{"formula": "orthorhombic CrVW", "sg": "Cmcm", "xc": "r2SCAN meta-GGA", "unscreened Drude plasma frequency ħω_p [eV]": 5.94, "minimum unscreened ħω_p over polarizations [eV]": 5.40, "lowest plasmon energy [eV]": 11.05, "absorptance averaged over the solar spectrum in the opaque limit [%]": 36, "visible light transmission (VLT) through a 10 nm film [%]": 14, "spectral width of the hyperbolic regime [eV]": 0.00}
{"formula": "cubic Ru2ScTi", "sg": "Fm-3m", "xc": "r2SCAN meta-GGA", "unscreened Drude plasma frequency ħω_p [eV]": 6.22, "lowest plasmon energy [eV]": 11.22, "absorptance averaged over the solar spectrum in the opaque limit [%]": 43, "visible light transmission (VLT) through a 10 nm film [%]": 18, "absorptive part ε_2 of the interband dielectric function averaged from 800 to 2500 nm": 9.5}
{"formula": "tetragonal Ca4NSb2", "sg": "I4/mmm", "xc": "r2SCAN+rVV10", "unscreened Drude plasma frequency ħω_p [eV]": 2.49, "minimum unscreened ħω_p over polarizations [eV]": 2.09, "lowest plasmon energy [eV]": 1.53, "transparency window width above the plasmon energy [eV]": 1.06, "absorptance averaged over the solar spectrum in the opaque limit [%]": 68, "visible light transmission (VLT) through a 10 nm film [%]": 91}
{"formula": "MoRh2", "sg": "Pnma", "xc": "r2SCAN meta-GGA", "unscreened Drude plasma frequency ħω_p [eV]": 4.04, "minimum unscreened ħω_p over polarizations [eV]": 3.68, "lowest plasmon energy [eV]": 10.46, "absorptance averaged over the solar spectrum in the opaque limit [%]": 32, "visible light transmission (VLT) through a 10 nm film [%]": 7, "spectral width of the hyperbolic regime [eV]": 0.00}
{"formula": "orthorhombic Ca4IrSn8", "sg": "Pmm2", "xc": "r2SCAN meta-GGA", "unscreened Drude plasma frequency ħω_p [eV]": 3.58, "minimum unscreened ħω_p over polarizations [eV]": 2.08, "lowest plasmon energy [eV]": 12.89, "localised surface plasmon Q factor (−ε_1/ε_2) for 633 nm light": 0.81, "absorptance averaged over the solar spectrum in the opaque limit [%]": 33, "visible light transmission (VLT) through a 10 nm film [%]": 31}
{"formula": "monoclinic Ag6Al", "sg": "C2/m", "xc": "r2SCAN meta-GGA", "unscreened Drude plasma frequency ħω_p [eV]": 8.04, "minimum unscreened ħω_p over polarizations [eV]": 7.38, "localised surface plasmon Q factor (−ε_1/ε_2) for 633 nm light": 4.9, "absorptance averaged over the solar spectrum in the opaque limit [%]": 14, "visible light transmission (VLT) through a 10 nm film [%]": 52, "spectral width of the hyperbolic regime [eV]": 0.00}
{"formula": "orthorhombic AuSb2Se", "sg": "Pmmm", "xc": "r2SCAN meta-GGA", "unscreened Drude plasma frequency ħω_p [eV]": 7.82, "minimum unscreened ħω_p over polarizations [eV]": 7.61, "lowest plasmon energy [eV]": 17.06, "localised surface plasmon Q factor (−ε_1/ε_2) for 633 nm light": 0.49, "absorptance averaged over the solar spectrum in the opaque limit [%]": 22, "visible light transmission (VLT) through a 10 nm film [%]": 13}
{"formula": "orthorhombic AuS2Y4", "sg": "Cmcm", "xc": "r2SCAN meta-GGA", "unscreened Drude plasma frequency ħω_p [eV]": 2.35, "minimum unscreened ħω_p over polarizations [eV]": 1.70, "lowest plasmon energy [eV]": 12.90, "localised surface plasmon Q factor (−ε_1/ε_2) for 633 nm light": 0.15, "absorptance averaged over the solar spectrum in the opaque limit [%]": 51, "visible light transmission (VLT) through a 10 nm film [%]": 47}
{"formula": "cubic Bi12Pd4Sr", "sg": "Im-3", "xc": "r2SCAN+rVV10", "unscreened Drude plasma frequency ħω_p [eV]": 3.67, "lowest plasmon energy [eV]": 12.78, "localised surface plasmon Q factor (−ε_1/ε_2) for 633 nm light": 0.47, "absorptance averaged over the solar spectrum in the opaque limit [%]": 34, "visible light transmission (VLT) through a 10 nm film [%]": 22, "absorptive part ε_2 of the interband dielectric function averaged from 800 to 2500 nm": 50}
{"formula": "rhombohedral Au6BaGa", "sg": "R-3m", "xc": "r2SCAN meta-GGA", "unscreened Drude plasma frequency ħω_p [eV]": 4.06, "minimum unscreened ħω_p over polarizations [eV]": 2.17, "localised surface plasmon Q factor (−ε_1/ε_2) for 633 nm light": 0.31, "absorptance averaged over the solar spectrum in the opaque limit [%]": 38, "visible light transmission (VLT) through a 10 nm film [%]": 27, "spectral width of the hyperbolic regime [eV]": 0.00}
{"formula": "MgNiRuSn", "sg": "F-43m", "xc": "r2SCAN meta-GGA", "unscreened Drude plasma frequency ħω_p [eV]": 4.52, "lowest plasmon energy [eV]": 17.95, "localised surface plasmon Q factor (−ε_1/ε_2) for 633 nm light": 0.20, "absorptance averaged over the solar spectrum in the opaque limit [%]": 45, "visible light transmission (VLT) through a 10 nm film [%]": 34, "absorptive part ε_2 of the interband dielectric function averaged from 800 to 2500 nm": 28}
{"formula": "tetragonal Co2Ti3", "sg": "P4/mmm", "xc": "r2SCAN meta-GGA", "unscreened Drude plasma frequency ħω_p [eV]": 3.44, "minimum unscreened ħω_p over polarizations [eV]": 2.68, "lowest plasmon energy [eV]": 16.20, "absorptance averaged over the solar spectrum in the opaque limit [%]": 46, "visible light transmission (VLT) through a 10 nm film [%]": 22, "spectral width of the hyperbolic regime [eV]": 0.00}
{"formula": "hexagonal GaIrLa", "sg": "P-62m", "xc": "r2SCAN meta-GGA", "unscreened Drude plasma frequency ħω_p [eV]": 2.98, "minimum unscreened ħω_p over polarizations [eV]": 2.86, "lowest plasmon energy [eV]": 14.04, "absorptance averaged over the solar spectrum in the opaque limit [%]": 42, "visible light transmission (VLT) through a 10 nm film [%]": 24, "spectral width of the hyperbolic regime [eV]": 0.00}
{"formula": "orthorhombic Ag5Au6Sb", "sg": "Immm", "xc": "r2SCAN meta-GGA", "unscreened Drude plasma frequency ħω_p [eV]": 5.60, "minimum unscreened ħω_p over polarizations [eV]": 5.18, "localised surface plasmon Q factor (−ε_1/ε_2) for 633 nm light": 1.3, "absorptance averaged over the solar spectrum in the opaque limit [%]": 25, "visible light transmission (VLT) through a 10 nm film [%]": 33, "spectral width of the hyperbolic regime [eV]": 0.00}
{"formula": "Sr3Pd2Au2Ge4", "sg": "Immm", "xc": "r2SCAN meta-GGA", "unscreened Drude plasma frequency ħω_p [eV]": 3.80, "minimum unscreened ħω_p over polarizations [eV]": 2.46, "lowest plasmon energy [eV]": 12.78, "localised surface plasmon Q factor (−ε_1/ε_2) for 633 nm light": 0.54, "absorptance averaged over the solar spectrum in the opaque limit [%]": 45, "visible light transmission (VLT) through a 10 nm film [%]": 47}
{"formula": "tetragonal Pt4RhRu4", "sg": "I4/mmm", "xc": "r2SCAN meta-GGA", "unscreened Drude plasma frequency ħω_p [eV]": 5.19, "minimum unscreened ħω_p over polarizations [eV]": 5.02, "localised surface plasmon Q factor (−ε_1/ε_2) for 633 nm light": 0.90, "absorptance averaged over the solar spectrum in the opaque limit [%]": 20, "visible light transmission (VLT) through a 10 nm film [%]": 9, "spectral width of the hyperbolic regime [eV]": 0.00}